First-principles data

Compound  Space group  System  Method  Adsorption energy of F by HSE06+D4 [eV]
Sc2CaO4  Pnma, #62  (100) surface  the study of adsorption in HSE06+D4 (starting from r²SCAN's structures)  0.353